| formula | symmetry | functional | remark | result | measured |
|---|---|---|---|---|---|
| glassy ZrScHfOxNy (Zr:Sc:Hf = 67:21:12, O:N = 51:49) | - | r²SCAN+rVV10 | a learned potential made the glass | volumetric mass density 5.753 g/cc; modulus of elasticity 149.215 GPa; mean coordination of the cations 5.784; average bond distance 2.152 Å; E_form -2.677 eV/atom | - |
| rhombohedral LaOF | No. 166 | r2SCAN meta-GGA | - | ρ_calc 6.04 g/cc; energy relative to competing phases -58 meV/atom; cohesion energy 6.71 eV/atom | LaOF (phase not stated): density = 6.02 g/cm³ |
| Bi4As2Se3 | P-3m1 | optB86b-vdW | - | ρ_calc 8.05 g/cc; energy relative to competing phases 25 meV/atom | - |
| PbBiMnO4 | Pc | r²SCAN+U | - | ρ_calc 7.90 g/cc; energy relative to competing phases 14 meV/atom | - |
| VBe2C2 | No. 194 | r2SCAN meta-GGA | - | ρ_calc 4.04 g/cc; cohesion energy 5.81 eV/atom; D(E_F) 0.207 per eV per atom | - |
| ZnSi2 | No. 194 | r²SCAN+D4 | - | ρ_calc 2.92 g/cc; energy relative to competing phases 297 meV/atom; D(E_F) 0.19 per eV per atom | - |
| TiWTc2 | No. 225 | r2SCAN meta-GGA | - | ρ_calc 11.91 g/cc; energy relative to competing phases -130 meV/atom; cohesion energy 6.75 eV/atom; D(E_F) 0.26 per eV per atom | - |
| Ta3Ti2W3 | No. 71 | r2SCAN meta-GGA | - | ρ_calc 14.66 g/cc; average distance from each atom to its closest neighbor 2.733 Å; unit-cell parameter a 3.233 Å; cell parameter along the b axis 4.537 Å; c-axis length 18.37 Å; mean distance between the titanium site and the 14 closest atoms 2.989 Å | - |
| SnMoO2 | No. 13 | r²SCAN+U+rVV10 | - | ρ_calc 6.83 g/cc | - |
| Cu2CdPbSTe3 | No. 8 | r2SCAN meta-GGA | - | ρ_calc 6.241 g/cc; average distance from each atom to its closest neighbor 2.484 Å; unit-cell parameter a 8.689 Å; cell parameter along the b axis 8.656 Å; c-axis length 7.476 Å; lattice angle β of the conventional cell 125.4 deg | - |
| SiSe2 | No. 122 | r2SCAN meta-GGA | - | ρ_calc 3.89 g/cc; energy relative to competing phases 17 meV/atom; cohesion energy 3.75 eV/atom | SiSe2 (phase not stated): density = 3.665 g/cm³, cohesive energy = 3.61 eV per atom (heats of formation) |
| Dy2CuS | No. 63 | r2SCAN meta-GGA | - | ρ_calc 8.22 g/cc; energy relative to competing phases -8 meV/atom; D(E_F) 0.47 per eV per atom | - |
| Ba6Pd5O15 | No. 155 | r2SCAN meta-GGA | - | ρ_calc 6.656 g/cc; average distance from each atom to its closest neighbor 2.148 Å; unit-cell parameter a 9.974 Å; c-axis length 13.87 Å; mean distance between the palladium site and the 6 closest atoms 2.079 Å | - |
| Co2Ru5 | Cmcm | r2SCAN meta-GGA | - | ρ_calc 11.52 g/cc; energy relative to competing phases 26 meV/atom | - |
| CaEu2Ag2 | No. 148 | BEEF-vdW | - | ρ_calc 5.73 g/cc; D(E_F) 0.80 per eV per atom | - |
| Mg4Zn12SeS15 | R3m | r2SCAN meta-GGA | - | ρ_calc 3.65 g/cc; energy relative to competing phases 21 meV/atom; cohesion energy 3.34 eV/atom | - |